DFT-r2SCAN run on As6 Ba1 O24 Zr4 [No. 148] finished: electron DOS effective mass = 7.2 m_0, effective conduction band density of states (300 K) = 4.9e+20 cm^-3, gap to the next-higher conduction band = 0.01 eV, effective mass of holes = 27 m_0, hole density-of-states effective mass = 22 m_0, effective density of states for holes at T = 300 K = 2.6e+21 cm^-3
r2SCAN+rVV10 run on Ac1 Br1 Te1 [No. 62] finished: electron DOS effective mass = 0.45 m_0, effective conduction band density of states (300 K) = 7.6e+18 cm^-3, gap to the next-higher conduction band = 0.92 eV, effective mass of holes = 0.75 m_0, hole density-of-states effective mass = 0.92 m_0, effective density of states for holes at T = 300 K = 2.2e+19 cm^-3
r2SCAN+rVV10 run on cesium potassium oxide (CsKO) [No. 160] finished: electron DOS effective mass = 0.39 m_0, effective conduction band density of states (300 K) = 6.1e+18 cm^-3, gap to the next-higher conduction band = 2.93 eV, effective mass of holes = 5.2 m_0, hole density-of-states effective mass = 16 m_0, effective density of states for holes at T = 300 K = 1.5e+21 cm^-3
r2SCAN+U run on Ge1 Ni1 O3 [No. 148] finished: electron DOS effective mass = 0.32 m_0, effective conduction band density of states (300 K) = 4.6e+18 cm^-3, splitting between the lowest CB and the next like-spin CB = 0.57 eV, effective mass of holes = 7.4 m_0, hole density-of-states effective mass = 14 m_0, effective density of states for holes at T = 300 K = 1.4e+21 cm^-3
DFT-r2SCAN run on lanthanum rhodium iridium oxide (LaRhIrO₆) [No. 163] finished: electron DOS effective mass = 6.5 m_0, effective conduction band density of states (300 K) = 4.1e+20 cm^-3, splitting between the lowest CB and the next like-spin CB = 0.18 eV, effective mass of holes = 3.9 m_0, hole density-of-states effective mass = 6.6 m_0, effective density of states for holes at T = 300 K = 4.3e+20 cm^-3
r2SCAN+rVV10 run on C10H8N2Se [P-1] finished: electron DOS effective mass = 2.8 m_0, effective conduction band density of states (300 K) = 1.2e+20 cm^-3, gap to the next-higher conduction band = 0.11 eV, effective mass of holes = 4.4 m_0, hole density-of-states effective mass = 5.5 m_0, effective density of states for holes at T = 300 K = 3.2e+20 cm^-3
r2SCAN+rVV10 run on LiSn2BrCl4 [C2/m] finished: electron DOS effective mass = 0.53 m_0, effective conduction band density of states (300 K) = 9.6e+18 cm^-3, gap to the next-higher conduction band = 0.32 eV, effective mass of holes = 1.5 m_0, hole density-of-states effective mass = 2.2 m_0, effective density of states for holes at T = 300 K = 8e+19 cm^-3
DFT-r2SCAN run on copper vanadium oxide (Cu₂V₂O₇) [No. 43] finished: electron DOS effective mass = 14 m_0, effective conduction band density of states (300 K) = 1.4e+21 cm^-3, splitting between the lowest CB and the next like-spin CB = 0.00 eV, effective mass of holes = 8.0 m_0, hole density-of-states effective mass = 10 m_0, effective density of states for holes at T = 300 K = 8.1e+20 cm^-3